DFT results

compound, symmetry, system, functional, remark, result
LiCrSi2O6 (110) surface, No. 14, "top layer 2 O, then 2 Cr, from the bulk band edges", HSE06 hybrid DFT, -, surface electron affinity 2.75 eV
alpha-Al2O3, No. 167, (C_{O}–Cu_{i}) defect complex, HSE06 hybrid DFT, a level of C_O–Cu_i may be missing; another spin is within 0.1 eV, net spin moment (charge +1) 2 μB